With GGA-PBEsol, we obtain for TaTiGe [I4/mmm] a unit cell volume (Z = 4) of 190.2 Å³.
Calculations on orthorhombic copper germanium selenide [Imm2] with r²SCAN yield a unit cell volume (Z = 2) of 258.8 Å³.
Calculations on Sr6SbS4 [Cmcm] with r2SCAN+rVV10 yield a volume of the conventional unit cell of 1336 Å³ and a number of atoms in the cell of 44.
Calculations on Sn6GeO8 [F-43m] with r²SCAN yield a cell volume of 1166 Å³ and a number of formula units Z of 4.
Calculations on Nb3In [Fm-3m] with r²SCAN yield a unit cell volume (16 atoms) of 300.5 Å³.
Calculations on Pd13Te3 [Fd-3m] with r²SCAN yield a volume of the conventional unit cell of 2092 Å³, a number of atoms in the cell of 128 and a volume per atom of 16.34 Å³.
With r²SCAN, we obtain for InAl4Sb5 [Imm2] a conventional cell volume of 610.0 Å³ and a number of formula units Z of 2.
With GGA-PBEsol, we obtain for SiNiGe [P63/mmc] a unit-cell volume of 82.28 Å³, a number of formula units Z of 2 and a volume per atom of 13.71 Å³.
Calculations on PdI2Br2 [P2/c] with rev-vdW-DF2 yield a volume of the conventional unit cell (Z = 2) of 298.4 Å³ and a volume per atom of 29.84 Å³.
With r2SCAN+rVV10, we obtain for ScHf3P2S4 [R-3m] a unit-cell volume (hexagonal axes) of 1238 Å³ and a number of formula units Z of 6.
With r²SCAN, we obtain for LaNiSi [Fdd2] a cell volume (Z = 8) of 490.3 Å³ and a volume per atom of 20.43 Å³.
Calculations on Ti2PdZn [I4/mmm] with GGA-PBEsol yield a unit cell volume (Z = 2) of 118.7 Å³ and a volume per atom of 14.83 Å³.
Calculations on anatase HfO2 [I41/amd] with vdW-DF yield a conventional cell volume of 174.8 Å³, a number of formula units Z of 4 and a volume per atom of 14.57 Å³.
With r2SCANh, we obtain for MgUHf22O24N16 [P1] a unit-cell volume of 891.5 Å³, a number of formula units Z of 1 and a volume per atom of 13.93 Å³.
With WC, we obtain for TiMn2Ga [P4/mmm] a unit-cell volume of 51.04 Å³ and a number of atoms in the cell of 4.
Calculations on FeCo4 [C2/m] with MEAM (force field) yield a unit-cell volume (10 atoms) of 112.6 Å³ and a volume per atom of 11.26 Å³.
Calculations on ZnCo2Ge [Fm-3m] with DFT-LDA yield a unit cell volume (Z = 4) of 176.1 Å³.
With r²SCAN, we obtain for barium metatitanate [Cmc21] a conventional cell volume of 260.2 Å³, a number of formula units Z of 4 and a volume per atom of 13.01 Å³.
Calculations on Hf2ZrVN4 [P4mm] with HISS (remark: not the ground state; doubtful) yield a unit-cell volume of 90.12 Å³ and a number of formula units Z of 1.
Calculations on Pt2SnS6 [P-31m] with r2SCAN+rVV10 yield a unit cell volume of 189.5 Å³ and a number of atoms in the cell of 9.
Calculations on OsBiSe [P21/c] with GGA-PBEsol yield a unit cell volume of 252.0 Å³ and a number of formula units Z of 4.
Calculations on La4Pt3AuGe8 [Cm] with r²SCAN yield a conventional cell volume (32 atoms) of 686.6 Å³ and a volume per atom of 21.45 Å³.
Calculations on InSnSb [P3m1] with MACE-MPA-0 (machine-learned potential) yield a cell volume V (Z = 1) of 90.24 Å³ and a volume per atom of 30.08 Å³.
With GGA-PBE, we obtain for HgB2ZrO6 [R-3] a volume of the unit cell (hexagonal axes, 30 atoms) of 352.4 Å³ and a volume per atom of 11.75 Å³.
With r²SCAN, we obtain for NiPdP [P4/nmm] a volume of the unit cell of 76.98 Å³, a number of atoms in the cell of 6 and a volume per atom of 12.83 Å³.
Calculations on AgAuCu2Sn8 [I4/mmm] with GGA-PBEsol yield a cell volume V (Z = 2) of 560.4 Å³.
With HSE, we obtain for lithium niobate-type magnesium titanium trioxide a unit-cell volume (hexagonal axes, Z = 6) of 303.7 Å³ and a volume per atom of 10.12 Å³.
Calculations on Nb3Sc2Zn [P4/mmm] with r²SCAN yield a cell volume V of 112.8 Å³ and a number of formula units Z of 1.
Calculations on YCuSi [P63/mmc] with DFT-LDA yield a cell volume (Z = 2) of 105.5 Å³ and a volume per atom of 17.58 Å³.
Calculations on Ti2TaC3 [P4/nmm] with r²SCAN yield a unit cell volume (Z = 2) of 126.1 Å³.
Calculations on Sc2ZnAl3 [R-3m] with DFT-LDA yield a unit cell volume (hexagonal axes, Z = 3) of 298.7 Å³.
Calculations on Sc5MoN6 [C2/m] with r²SCAN yield a unit cell volume of 265.9 Å³ and a number of atoms in the cell of 24.